Simulation summary

SrCa2Zn in P4mm | r2SCAN meta-GGA | phonon-induced electrical resistivity in the c direction at 300 K: 19.52 μΩ cm | mean free path of electrons at 300 K: 8.488 nm